According to PBEsol, Er2O2Se (P-3m1) has a volume of the unit cell of 82.61 Å³ and a number of atoms in the cell of 5.
At the PBE level, β-Y2Si2O7 (C2/m) shows a cell volume V (22 atoms) of 293.1 Å³.
According to PBE, Al2MgO4 spinel has a unit-cell volume of 544.9 Å³ and a number of atoms in the cell of 56.
At the SevenNet-l3i5 (machine-learned potential) level, NiCu4Al2 (R-3m) shows a unit cell volume (hexagonal axes) of 265.6 Å³ and a number of formula units Z of 3.